Calculated properties

## RbH2PO4 (No. 122)
LAK results
cell volume (32 atoms): 407.4 Å³

## KTl(CN)4 (I41/a)
DFT (r2SCAN) results
cell volume (Z = 4): 829.2 Å³

## HgGaSbTe (No. 160)
hybrid DFT (HSE06) results
cell volume (hexagonal axes): 382.8 Å³
number of formula units Z: 3

## Ti4Ru2Fe4Ir2ZnGa3 (No. 42)
MACE-MPA-0 (machine-learned potential) results
cell volume (64 atoms): 866.9 Å³
volume per atom: 13.55 Å³

## ordered In0.5Ga0.5Sb (No. 8)
MACE-MPA-0 (machine-learned potential) results
cell volume: 211.7 Å³
number of atoms in the cell: 8
volume per atom: 26.46 Å³

## Cs2TiF6 (No. 164)
DFT (PBEsol) results
cell volume (9 atoms): 163.7 Å³
volume per atom: 18.19 Å³

## Zn3CdBi2P2N8 (P1)
DFT (r2SCAN) results
cell volume: 205.0 Å³
number of atoms in the cell: 16

## ordered Zr0.5Ti0.5O2 (No. 123)
rigid-ion Morse (force field) results
cell volume: 63.29 Å³
number of atoms in the cell: 6
volume per atom: 10.55 Å³

## Lu2Sc4Bi3Te3 (No. 12)
DFT (r2SCAN) results
cell volume: 651.9 Å³
number of formula units Z: 2

## SrMg2P2 (P-3m1)
hybrid DFT (HSE06) results
cell volume: 115.5 Å³
number of atoms in the cell: 5

## YNiPt4 (No. 65)
DFT (PBEsol) results
cell volume (Z = 2): 200.7 Å³

## InAgO (No. 123)
DFT-LDA results
cell volume (3 atoms): 49.13 Å³
volume per atom: 16.38 Å³

## V2In (I4/mmm)
TM results
cell volume: 94.38 Å³
number of atoms in the cell: 6

## HfZrSe4 (No. 115)
WC results
cell volume: 140.5 Å³
number of formula units Z: 1

## CuInSe2 (No. 10)
r2SCAN+rVV10 results
cell volume (Z = 2): 189.3 Å³
volume per atom: 23.66 Å³

## alpha-Na2B4O7 (P-1)
r2SCAN0 results
cell volume (52 atoms): 575.6 Å³

## SrSc2TiO6 (R32)
DFT (PBE) results
cell volume (hexagonal axes, Z = 3): 388.2 Å³

## C10Cl8 (P21/c)
r2SCAN+D3(BJ)-ATM results
cell volume: 657.2 Å³
number of atoms in the cell: 36

## CrCoB2 (No. 62)
DFT (PBE) results
cell volume (Z = 4): 135.7 Å³
volume per atom: 8.480 Å³

## Mg3ZnSi4N8 (P1)
PET-OMAD-S (machine-learned potential) results
cell volume (16 atoms): 169.1 Å³

## TlH3 (No. 221)
DFT (PBEsol) results
cell volume: 59.15 Å³
number of atoms in the cell: 4

## Hf3In (P63/mmc)
DFT (r2SCAN) results
cell volume (8 atoms): 172.5 Å³

## AlGa3As4 (Cc)
PET-OMAD-S (machine-learned potential) results
cell volume: 728.9 Å³
number of formula units Z: 4
volume per atom: 22.78 Å³

## Sr2ScSbO6 (No. 225)
DFT (r2SCAN) results
cell volume: 524.4 Å³
number of atoms in the cell: 40

## NiO (No. 166)
r2SCAN+U results
cell volume (hexagonal axes): 550.2 Å³
number of formula units Z: 30
volume per atom: 9.170 Å³

## tetragonal perovskite SrSnO3
rigid-ion Morse (force field) results
cell volume: 267.6 Å³
number of atoms in the cell: 20
volume per atom: 13.38 Å³

## Na2MnO3 (No. 12)
PET-OMat-S (machine-learned potential) results
remark: not the ground state
cell volume (Z = 4): 261.3 Å³

## CaAuAl (No. 129)
r2SCAN+SOC results
cell volume (Z = 2): 131.7 Å³
volume per atom: 21.95 Å³

## Ge3TiO8 (C2/m)
DFT (PBEsol) results
cell volume (Z = 2): 232.3 Å³

## NaLuS2 (I41/amd)
DFT (r2SCAN) results
cell volume: 337.3 Å³
number of formula units Z: 4

## ZrSeTe (No. 186)
PBE+D3(BJ) results
cell volume (6 atoms): 160.4 Å³
volume per atom: 26.74 Å³

## BaGeO2(OH)2 (No. 43)
DFT (r2SCAN) results
cell volume: 832.0 Å³
number of atoms in the cell: 64
volume per atom: 13.00 Å³